Simulation summary

Cs$_3$YF$_7$ [Cm] / r²SCAN / computed min. direct gap: 1.26 eV
Cs2CaYbBi2 [P-4m2] / HSE06 / computed min. direct gap: 1.57 eV / bandgap calculated with spin–orbit coupling (SOC): 0.99 eV / computed E$_g$^dir (with SOC): 1.02 eV
PbCdSiS$_4$ [Pnma] / HSE06 / computed min. direct gap: 3.22 eV
ReAlGe [I4mm] / HSE06 / computed min. direct gap: 1.13 eV / bandgap calculated with spin–orbit coupling (SOC): 0.43 eV / computed E$_g$^dir (with SOC): 0.74 eV
Be$_2$Sn$_2$AsP$_3$ [C2] / HSE06 / computed min. direct gap: 1.61 eV / bandgap calculated with spin–orbit coupling (SOC): 1.44 eV / computed E$_g$^dir (with SOC): 1.58 eV
Zn$_{10}$Si$_9$As$_{16}$Te$_4$ [I$\bar{4}$] / r2SCANh / computed min. direct gap: 1.96 eV / bandgap calculated with spin–orbit coupling (SOC): 1.79 eV / density ρ: 4.92 g/cm^3 / E$_{hull}$ (compound itself excluded from the hull): 31 meV atom⁻¹
PuTiO$_5$ [C2/m] / r²SCAN / computed min. direct gap: 1.14 eV / bandgap calculated with spin–orbit coupling (SOC): 1.06 eV
Li$_6$PbI$_8$ [Fm$\bar{3}$m] / r2SCAN+rVV10 / computed min. direct gap: 3.65 eV / bandgap calculated with spin–orbit coupling (SOC): 2.73 eV
Cu$_2$CdSiSe$_3$S [Cm] / HSE06 / computed min. direct gap: 1.68 eV / bandgap calculated with spin–orbit coupling (SOC): 1.65 eV
CsYbP$_2$O$_7$ [P2$_1$/c] / r²SCAN / computed min. direct gap: 1.01 eV / bandgap calculated with spin–orbit coupling (SOC): 0.77 eV
MgMnVO$_4$ [C222$_1$] / HSE06 / computed min. direct gap: 2.68 eV
EuCrF$_6$ [Fm$\bar{3}$m] / HSE06 / computed min. direct gap: 3.14 eV
PdPTe [Pbcn] / HSE06 / computed min. direct gap: 0.91 eV / bandgap calculated with spin–orbit coupling (SOC): 0.92 eV / computed E$_g$^dir (with SOC): 0.93 eV
HgRu(SO$_4$)$_2$ [P$\bar{1}$] / HSE06 / computed min. direct gap: 1.49 eV
Y$_2$AlTeSeBr$_5$ [C2] / HSE06 / computed min. direct gap: 3.55 eV
Na$_3$OsH$_7$ [P4$_2$/mnm] / HSE06 / computed min. direct gap: 3.92 eV / bandgap calculated with spin–orbit coupling (SOC): 3.79 eV / computed E$_g$^dir (with SOC): 3.79 eV
CsB$_3$H$_8$ [Cmcm] / HSE06 / computed min. direct gap: 7.25 eV / bandgap calculated with spin–orbit coupling (SOC): 7.14 eV
Sn3SeS2 [Pnma] / HSE06 / computed min. direct gap: 1.20 eV
SrMn(PO4)2 [C2/m] / GW (G₀W₀@r2SCAN) / computed min. direct gap: 3.88 eV / bandgap calculated with spin–orbit coupling (SOC): 3.82 eV / spectral weight of the quasiparticle peak at the VBM: 0.73 / quasiparticle residue at the bottom of the conduction band: 0.70
SrBiCuOSe$_2$ [P2$_1$/m] / HSE06 / computed min. direct gap: 2.00 eV / bandgap calculated with spin–orbit coupling (SOC): 1.40 eV / computed E$_g$^dir (with SOC): 1.55 eV
SiS$_2$ [I$\bar{4}$3m] / HSE06 / computed min. direct gap: 4.49 eV
Li$_4$UO$_2$N$_2$ [Im$\bar{3}$m] / HSE06 / computed min. direct gap: 1.78 eV / density ρ: 5.13 g/cm^3 / E$_{hull}$ (compound itself excluded from the hull): 146 meV atom⁻¹
Al2SiTe [I-42d] / HSE06 / computed min. direct gap: 1.59 eV
Ce$_3$Ga$_3$Ge$_2$O$_{10}$S$_3$ [P$\bar{6}$2c], at the r2SCAN geometry / B3LYP / computed min. direct gap: 3.30 eV